First-principles data

orthorhombic W3ZnK4O12 (P2_12_12_1), gap: HSE06, wavelength: 633, height: 127 by MPB, on r2SCAN with the gap of HSE06 -> least pitch of two waveguides at 633 nm 2266 nm